Simulation summary

r²SCAN+rVV10 run on CaTb2Te4 (calcium terbium telluride) in P2/m, no. 10 (remark: 4f levels left out) finished: energy above the ground-state hull = 14 meV/atom, ρ_calc = 6.01 g/cm^3, ΔHf (incl. SOC) = -1.723 eV per atom
DFT (r2SCAN) run on CaLa2Au intermetallic in Cmcm, no. 63 finished: DOS at EF with SOC = 0.96 per eV per atom